{"compound": "La9InGe3S21", "space_group": "R3", "method": "r²SCAN", "E above hull [meV atom⁻¹]": 0.0, "cohesive energy [eV per atom]": 5.17, "crystallographic density Dx [g cm⁻³]": 4.55}
{"compound": "cubic lutetium(III) oxide (Lu₂O₃)", "space_group": "Ia3̄", "experimental value": "density = 9.42 g/cm³ (theoretical density)", "method": "r²SCAN", "E above hull [meV atom⁻¹]": 0.0, "cohesive energy [eV per atom]": 7.30, "crystallographic density Dx [g cm⁻³]": 9.51}
{"compound": "delafossite silver gallium oxide", "space_group": "R3̄m", "method": "r²SCAN", "E above hull [meV atom⁻¹]": 0.0, "cohesive energy [eV per atom]": 4.27, "crystallographic density Dx [g cm⁻³]": 7.27}
{"compound": "orthorhombic potassium thallium arsenide K₃TlAs₂", "space_group": "Ibam", "method": "r²SCAN+rVV10", "E above hull [meV atom⁻¹]": 28, "cohesive energy [eV per atom]": 2.33, "crystallographic density Dx [g cm⁻³]": 3.87, "energy of formation including the spin-orbit interaction [eV per atom]": -0.463}